Calculated properties

Within r2SCAN+rVV10, Ni2VSe4 (P-42m) is found to have an unscreened plasma frequency of 0.66 eV, an rms band velocity at the Fermi level of 2.19 ×10⁵ m/s, a ρλ of 272 ×10⁻¹⁶ Ω m², a minimum plasma frequency of 0.05 eV, a plasma frequency along the direction where it is highest of 0.80 eV and a ρ_0λ along the best axis of 182 ×10⁻¹⁶ Ω m².

Within Boltzmann equation in PET-MAD, on a structure that the potential relaxed and DFT didn't, LaVO4 (P21/c) (temperature: 300) is found to have a MLIP-BTE ⟨κ_lat⟩ at 300 K of 2.05 W/m·K, a highest principal lattice thermal conductivity at 300 K from the Peierls–Boltzmann equation with a machine-learned force field of 2.34 W/m·K, a lattice thermal conductivity along the least conductive direction at 300 K (BTE, machine-learned potential) of 1.84 W/m·K, a highest-to-lowest directional ratio of lattice thermal conductivity κ_l at 300 K obtained by solving the BTE with a machine learning potential (MLP) of 1.27, a MLIP-BTE average κ_lat at 300 K with no isotope scattering of 2.05 W/m·K and a mode-averaged relative phonon linewidth ⟨Γ/ω⟩ (MLFF + BTE, 300 K) of 3.23 %.

NbPdGa (P63/mmc) was studied in r2SCAN meta-GGA, where its Re(ε) at 633 nm equals -0.43 and its imaginary part of the dielectric function at 633 nm equals 25.

Within r2SCAN meta-GGA, Li2CaPH (Cmcm) is found to have a formation energy from the elements of -0.85 eV atom⁻¹.

Within HSE06 hybrid DFT, Sr2BiTaO6 (Fm-3m) is found to have a density ρ of 7.149 g/cm3, a mean NN distance of 2.210 Å, a lattice parameter a of 8.501 Å and a Sr-site bond length averaged over the 12 nearest neighbours of 3.009 Å.

Within r2SCAN+rVV10, EuSn3I8 (R-3m) is found to have a 5d orbital population per Eu atom (occupied states) of 1.3, a 4f orbital population per Eu atom (occupied states) of 7.0, a barycentre of the filled part of the Eu 4f band referenced to the valence band edge E_v of -0.14 eV, a 5s orbital population per Sn atom (occupied states) of 2.0, a barycentre of the filled part of the Sn 5s band referenced to the valence band edge E_v of -7.05 eV and a 5p orbital population per Sn atom (occupied states) of 1.7.

Within r2SCAN+D3(BJ), MgSnO3 (P4mm) is found to have a computed minimum direct energy gap of 2.051 eV.

Within r2SCAN meta-GGA, YSc3Al4 (Pmma) is found to have a DOS(E_F) of 0.55 per eV per atom.

AgAu2Sn3 (Pnma) was studied in r2SCAN meta-GGA, where its 5p orbital population per Sn atom (occupied states) equals 2.6 and its tin 5p band centre (filled states only, Fermi level at zero) equals -3.43 eV.

Within r2SCAN meta-GGA, TlMnVS3 (Cmcm) is found to have a Curie–Weiss θ of -623 K.

CH6Cl3HgN (P32) was studied in r2SCAN+rVV10, where its distance to the convex hull equals 37 meV/atom, its cohesive energy E_c equals 3.18 eV atom⁻¹, its density ρ equals 3.39 g/cm3 and its spin-orbit-corrected formation energy per atom equals -0.580 eV atom⁻¹.

Ge2VO6 (P21/c) was studied in r2SCAN+U, where its 2p orbital population per O atom (occupied states) equals 5.0 and its barycentre of the filled part of the O 2p band referenced to the valence band edge E_v equals -3.94 eV.

Electrons as charge carriers in CdAsP (I212121) was studied in HSE06+SOC, where its max. power factor/τ (T = 300 K) equals 5.3 ×10¹⁰ W/(m K² s), its max. power factor/τ (T = 600 K) equals 17 ×10¹⁰ W/(m K² s) and its max. power factor/τ (T = 900 K) equals 33 ×10¹⁰ W/(m K² s).

A neutral In vacancy (site 1 of 2) in In2Ga2S3Te (P3m1) (32-atom cell, from the pure elements) was studied in r2SCAN+D4, where its formation enthalpy equals 3.69 eV.

Within r2SCAN+U+rVV10, C3H7CoNO7 (P212121) is found to have a magnetization M of 0.00 μB per atom.

NaCa2MnCl8 (P2/m) was studied in r2SCAN+U+rVV10, where its unsigned quadrupole coupling constant (QCC) of Ca equals 2.50 MHz, its highest Ca NQR frequency equals 0.532 MHz, its V_zz at the Mn nucleus equals -3.05 ×10²¹ V/m², its EFG asymmetry parameter η at the Mn site equals 0.09, its unsigned quadrupole coupling constant (QCC) of Mn equals 24.3 MHz and its highest Mn NQR frequency equals 7.28 MHz.

Within r2SCAN meta-GGA, Sr2CuUS5 (Cmc21) is found to have a hole effective mass along [100] of 1.0 m₀ and a m_h* along c of 1.1 m₀.

Within r2SCAN+rVV10, a configurationally random alloy of Zn0.114Cd0.886Se (F-43m) is found to have a formation energy from the elements of -0.73 eV atom⁻¹.

Within r2SCAN meta-GGA, Ti4C3O (Cmmm) is found to have a lattice parameter a of 6.120 Å, a lattice parameter b of 8.618 Å and a lattice parameter c of 3.039 Å.

Ba2CuMnAl2F14 (C2/c) was studied in r2SCAN+U, where its m_e* (DOS) equals 16 m₀, its effective DOS N_c (T = 300 K) equals 1.6e+21 cm⁻³, its energy of the next same-spin conduction band above the lowest conduction band equals 0.00 eV, its energy distance to the bottom of the conduction band of opposite spin equals 3.98 eV, its valence-band density-of-states effective mass equals 15 m₀ and its N_v at 300 K equals 1.5e+21 cm⁻³.

a cubic SiC2N4(100)/rhombohedral TlErS2(0001) stack was studied in r2SCAN+rVV10, where its d_min (film–substrate) equals 2.39 Å.

Within PET-OMAD-S (machine-learned potential), Ti6AgSb2 (P-62m) (remark: without LO-TO splitting) is found to have a top zone-centre optical mode of 272 cm-1.

Within HSE06+SOC, holes in Be2TeSe (P-4m2) is found to have a thermoelectric power at 900 K and a carrier density of 1e+18 cm⁻³ of 593 μV/K, a thermoelectric power at 900 K and a carrier density of 1e+19 cm⁻³ of 398 μV/K, a thermoelectric power at 900 K and a carrier density of 1e+20 cm⁻³ of 223 μV/K and a thermoelectric power at 900 K and a carrier density of 1e+21 cm⁻³ of 97 μV/K.

Within HSE06+D3, CTe2 (P42/mnm) is found to have a computed band gap E_g of 1.66 eV.

The (10-10) face of La2Ni12P7 (P-6) (spin polarisation off) was studied in r2SCAN meta-GGA, where its surface energy per unit area equals 1.17 J m⁻².

BaB2HfO6 (R-3) (+2% [11-20] uniaxial strain) was studied in DFT (PBEsol), where its lowest zone-center optical phonon frequency (negative if imaginary) equals 72.91 cm-1.

Within r2SCAN+rVV10 with HSE06 band edges, F on Se's site in Mg3TeSe2 (Cc) (site 4a at 0.39 0.25 0.63) is found to have a zero-phonon transition energy for hole capture by the q = 0 defect of 2.43 eV, a structural relaxation energy after a defect of charge 0 captures a hole of 1.21 eV, an average phonon energy for hole capture in charge state 0 of 23 meV, a S (Huang–Rhys, lower bound) for h⁺ capture at q = 0 of 52.6, a classical activation energy for non-radiative capture of a hole by the defect with charge 0 of 0.31 eV and a peak emission energy E_em for hole capture at charge 0 (if radiative) of 1.23 eV.

BaSr2S3 (C2/c) was studied in HSE06 hybrid DFT, where its energy difference ΔE with respect to the Immm ordered configuration equals -0.369 meV/atom and its orientationally averaged effective hole mass (harmonic average) equals 0.553 m₀.

Within Boltzmann equation in r2SCAN+U, ZnNi9O10 (P-1) is found to have an average phonon linewidth-to-frequency ratio at 300 K from the Boltzmann transport equation with r2SCAN+U of 1.70 %.

Sn on Bi's site in BiCuW2O8 (P-1) was studied in r2SCAN with HSE06 band edges, where its (+/-) thermodynamic transition level above the valence band edge equals 1.01 eV and its (+/-) thermodynamic transition level below the conduction band edge equals 1.34 eV.

K2SiCl6 (Fm-3m) (using the Rb2SiCl6 cell parameters) was studied in HSE06+BSE, where its E_b (lowest direct exciton) equals 1.594 eV and its refractive index at λ = 589 nm from the Bethe–Salpeter equation equals 1.787.

Cmcm BaPd(010) on F-43m ZnSe(100) was studied in r2SCAN+rVV10, where its d_min (film–substrate) equals 2.49 Å and its interface dipole barrier equals -3.27 eV.